Calculated properties

DFT-r2SCAN run on Sr3Pd2Au9 (Immm) finished: states at the Fermi level = 0.32 per eV per atom
r2SCAN+rVV10 run on Y8SiBi3Te4 (R-3m) finished: states at the Fermi level = 0.39 per eV per atom
DFT-r2SCAN run on Ta8W2Mo (C2/m) finished: states at the Fermi level = 0.83 per eV per atom
DFT-r2SCAN run on Nd5Zr3Ni16As12 (P-62m) finished: states at the Fermi level = 0.50 per eV per atom
r2SCAN+rVV10 run on La5Ge2P2 (Cmce) finished: states at the Fermi level = 0.80 per eV per atom
DFT-r2SCAN run on MgGaSnS4 (Imma) finished: states at the Fermi level = 0.24 per eV per atom
DFT-r2SCAN run on AgNbSe2 (P63/mmc) finished: states at the Fermi level = 0.15 per eV per atom
DFT-r2SCAN run on Y5Pd2Ga (I4/mcm) finished: states at the Fermi level = 0.96 per eV per atom
r2SCAN+rVV10 run on AgInCr4Te8 (F-43m) finished: states at the Fermi level = 0.033 per eV per atom
DFT-r2SCAN run on MgZr5Ru4 (P4/mmm) finished: states at the Fermi level = 0.26 per eV per atom
r2SCAN+rVV10 run on Y6Te3Se2S (C2/m) finished: states at the Fermi level = 0.30 per eV per atom
DFT-r2SCAN run on Y3MgPd4 (P4/mmm) finished: states at the Fermi level = 0.48 per eV per atom
DFT-r2SCAN run on Au7GaGe2 (Cmmm) finished: states at the Fermi level = 0.33 per eV per atom
DFT-r2SCAN run on SrPtAl9 (P63/mmc) finished: states at the Fermi level = 0.26 per eV per atom
DFT-r2SCAN run on BaLaIn4 (F-43m) finished: states at the Fermi level = 0.48 per eV per atom
DFT-r2SCAN run on La3CoAg2 (Cmmm) finished: states at the Fermi level = 0.72 per eV per atom